{"formula": "spinel MnCr2S4", "sg": "Fd-3m", "xc": "DFT-r2SCAN", "ηQ(S)": 0.00, "magnitude of e²qQ/h at the S site [MHz]": 0.924, "highest ν_NQR(S) [MHz]": 0.462}
{"formula": "La₃Pd₅", "sg": "Cmcm", "xc": "DFT-r2SCAN", "La 5d partial density of states at the Fermi level per eV per La atom": 0.58, "La 4f partial density of states at the Fermi level per eV per La atom": 0.064, "Pd 4d partial density of states at the Fermi level per eV per Pd atom": 0.11}
{"formula": "Sc₂Te₃", "sg": "Fddd", "case": "point defect Zr(Sc), Wyckoff site 16g, x = 0.12, y = 0.12, z = 0.04, growth conditions minimizing the defect's E_form", "xc": "r2SCAN+rVV10 with HSE06 band edges", "formation energy E_f of the defect with charge +1 for a Fermi level at the top of the valence band [eV]": -0.22, "formation energy E_f of the defect with charge 0 for a Fermi level at the top of the valence band [eV]": 0.37}
{"formula": "Ba₃SnTa₂O₉", "sg": "P3̄m1", "case": "119Sn nuclear gamma resonance (NGR) spectrum", "xc": "DFT-r2SCAN", "δ(Sn) relative to CaSnO₃ or SnO₂ [mm/s]": 4.29, "Mössbauer quadrupole splitting of tin [mm/s]": 0.24, "electric field gradient (EFG) Vzz at tin nuclei [×10²¹ V/m²]": -2.87, "ηQ(Sn)": 0.00}
{"formula": "La₃SbO₃", "sg": "C2/m", "case": "temp. 300 K", "xc": "DFT-r2SCAN", "frequency at which the normalised accumulated lattice thermal conductivity for 100 nm crystallites reaches 50% [cm⁻¹]": 58, "frequency at which the normalised accumulated lattice thermal conductivity for 100 nm crystallites reaches 90% [cm⁻¹]": 150}
{"formula": "Co₃Pt", "sg": "I4/mmm", "xc": "DFT-r2SCAN", "real part of the dielectric function at 633 nm": -9.7, "imaginary part of the dielectric function at 633 nm": 22}
{"formula": "Ru3Ga", "sg": "Fm-3m", "xc": "WC", "net magnetization [μ_B/atom]": 0.33}
{"formula": "Ag₄Au₄Te", "sg": "I4/mmm", "xc": "DFT-r2SCAN", "⟨V_Bader⟩(Ag) [Å^3]": 16.6, "⟨V_Bader⟩(Au) [Å^3]": 19.4, "⟨V_Bader⟩(Te) [Å^3]": 23.1}